Computed values

Rh7Ge (Pmm2) by r²SCAN -> volume of the conventional unit cell (8 atoms) 110.7 Å³
Mn2Ru4SiGe (P4/mmm) by PBEsol -> volume of the conventional unit cell (8 atoms) 102.0 Å³
B2 ScCu (Pm-3m) by revTPSS -> volume of the conventional unit cell 33.32 Å³, number of atoms in the cell 2
Zr2N (P-3m1) by r²SCAN -> volume of the conventional unit cell 49.27 Å³, number of formula units Z 1, volume per atom 16.42 Å³
Y6Tl2SiC (Fm-3m) by vdW-DF-cx -> volume of the conventional unit cell 1057 Å³, number of atoms in the cell 40
Fe2CoPd (R3m) by EAM (force field) -> volume of the conventional unit cell (hexagonal axes) 150.2 Å³, number of atoms in the cell 12, volume per atom 12.52 Å³
ThSi2N4 (I-4) by r²SCAN -> volume of the conventional unit cell 183.7 Å³, number of atoms in the cell 14
NiBe4Zn (F-43m) by r²SCAN -> volume of the conventional unit cell 212.4 Å³, number of atoms in the cell 24
TlSbSe2 (P-1) by r²SCAN+rVV10 -> volume of the conventional unit cell (Z = 8) 920.0 Å³
CsRbCd2P2 (P4mm) by r²SCAN -> volume of the conventional unit cell 174.1 Å³, number of formula units Z 1
Nb5Ru (Cmmm) by r²SCAN -> volume of the conventional unit cell (12 atoms) 205.6 Å³
RuVO4 (P2_1/c) by PET-OMat-S (machine-learned potential) -> volume of the conventional unit cell (Z = 2) 116.6 Å³, volume per atom 9.718 Å³
HfZr2TiO8 (Pm) by PBEsol -> volume of the conventional unit cell 236.9 Å³, number of atoms in the cell 12
CaCu3V4O12 (R-3) by r²SCAN+U -> volume of the conventional unit cell (hexagonal axes) 581.4 Å³, number of formula units Z 3, volume per atom 9.690 Å³
Nb2WMoC4 (Cm) by HSE06 -> volume of the conventional unit cell 172.5 Å³, number of formula units Z 2
tin nitride (I-43d) by r²SCAN+D3(BJ)-ATM -> volume of the conventional unit cell (28 atoms) 411.8 Å³